Simulation summary

HfCl2 in No. 160 was studied in r²SCAN+rVV10, where its volume of the conventional unit cell (hexagonal axes, Z = 3) equals 186.3 Å³. Within r²SCAN, CuYTeS in No. 14 is found to have a cell volume V of 348.0 Å³ and a number of atoms in the cell of 16. Within PBE, Pd4Al3Si in R3 is found to have a conventional cell volume (hexagonal axes, 24 atoms) of 349.8 Å³. Sn2Pb2Se2TeS in No. 8 was studied in MACE-MPA-0 (machine-learned potential), where its cell volume equals 478.0 Å³ and its number of atoms in the cell equals 16.